DFT results

Q: What does r2SCAN give for KCsO (P4/nmm)?
A: The calculated electronic band gap is 1.76 eV.